Computed values

At the r2SCAN level, 2H-SiGe shows a unit cell volume of 85.16 Å³, a number of atoms in the cell of 4 and a volume per atom of 21.29 Å³.
According to PBEsol, Y2NBr3 (C2/m) has a unit cell volume of 623.2 Å³, a number of atoms in the cell of 24 and a volume per atom of 25.97 Å³.
At the PBEsol level, Ni6Ge2Si (P-62m) shows a unit cell volume (Z = 1) of 101.7 Å³ and a volume per atom of 11.29 Å³.
At the PBE level, SmRh2In (Fm-3m) shows a unit cell volume of 304.2 Å³, a number of formula units Z of 4 and a volume per atom of 19.01 Å³.
At the PET-OMat-S (machine-learned potential) level, LaYAl2O6 (Imm2) shows a unit cell volume of 216.1 Å³ and a number of formula units Z of 2.
At the rMS-RPBEl level, ZrPtPdIn (F-43m) shows a unit cell volume (Z = 4) of 286.0 Å³.
At the HSE06 level, BaCa7Sn16O40 (Fmm2) shows a unit cell volume of 3681 Å³, a number of atoms in the cell of 256 and a volume per atom of 14.38 Å³.
According to r2SCAN, PdAl2 (Im-3m) has a unit cell volume (42 atoms) of 682.5 Å³ and a volume per atom of 16.25 Å³.
At the PBE+D3 level, I (Fmmm) shows a unit cell volume of 336.8 Å³ and a number of atoms in the cell of 8.
At the r2SCAN level, MgAu5P (P4/mmm) shows a unit cell volume (7 atoms) of 124.6 Å³.
According to r2SCAN, TiNi6Ga (P4/mmm) has a unit cell volume of 89.60 Å³ and a number of formula units Z of 1.
At the MACE-MPA-0 (machine-learned potential) level, NiSn2 (Fm-3m) shows a unit cell volume of 251.6 Å³ and a number of atoms in the cell of 12.
According to MACE-MPA-0 (machine-learned potential), In5Ga2Sb7 (R3m) has a unit cell volume (hexagonal axes) of 1440 Å³, a number of formula units Z of 3 and a volume per atom of 34.30 Å³.
At the r2SCAN level, Cd3HgZn2TeSe5 (Cm) shows a unit cell volume of 667.2 Å³ and a number of atoms in the cell of 24.
According to PET-MAD-S 1.6 (machine-learned potential), MgZnSSe (P3m1) has a unit cell volume of 91.14 Å³ and a number of atoms in the cell of 4.
At the PBEsol level, ScMgHfNb2Al5 (R-3m) shows a unit cell volume (hexagonal axes) of 1045 Å³, a number of atoms in the cell of 60 and a volume per atom of 17.41 Å³.